Calculated properties

We ran GGA-PBE on YNi (space group Pm-3m) and found that its cell volume V is 38.78 Å³ and its number of atoms in the cell is 2.